Calculated properties

## monoclinic Hf2ZrTi3N6 (C2/m), at a pressure of 12 GPa
PBEsol+DMFT results
electronic heat capacity coefficient γ: 10.94 mJ/(mol K²)

## Mg3PdGa3 (C2/m)
r2SCAN results
energy above hull: 11 meV/atom
cohesive energy: 2.88 eV/atom
states at Fermi level: 0.25 per eV per atom
unenhanced Sommerfeld coefficient: 4.06 mJ/(mol K²)
density: 5.14 g/cm³